Computed values

formula; symmetry; theory; calculated G₀W₀ quasiparticle gap (excitonic effects neglected) [eV]
monoclinic Mg₂CdTe₃; Cc; G0W0@r2SCAN, before the exciton; 3.21